First-principles data

1. VZn2 (I4/mmm): r2SCAN meta-GGA bulk modulus B 111 GPa
2. 9R-BaRuO3, +1% biaxial strain parallel to (0001): r2SCAN meta-GGA density of states N(E) averaged over approximately E_F ± 0.4 eV 0.600 states/eV per atom, elastic strain energy 1.655 meV per atom, half-trace of the in-plane stress tensor (compression negative) 2.208 GPa
3. BaLa2Ni9 (R-3m): r2SCAN meta-GGA ⟨q_Bader⟩(Ba) 1.04 e, ⟨q_Bader⟩(La) 1.20 e, ⟨q_Bader⟩(Ni) -0.38 e
4. MnLi2SiTe4 (I-42m): PET-OMat-S (machine-learned potential) lowest optical phonon frequency at Γ (imaginary shown as negative) 52.53 1/cm
5. luzonite-type In0.25Ga0.75P: r2SCAN meta-GGA static ε_r 12
6. CsRb2K3F6 (C2/m): HSE06 hybrid DFT calculated E_g^dir 7.77 eV, calculated band gap with SOC 7.66 eV
7. Cs2FeMoS4 (Fddd): r²SCAN+rVV10 local magnetic moment on Fe 2.84 μ_B, local magnetic moment on Mo -0.81 μ_B, local magnetic moment on S 0.03 μ_B
8. C12H22N4 (P-1): r²SCAN+rVV10 shifted to the HSE06 gap static index of refraction (electronic only) 1.70, electronic contribution to the dielectric constant 2.90, RI at 589 nm 1.74, zero-frequency electronic birefringence Δn(0) 0.251, 589 nm birefringence 0.302, Abbe no. 26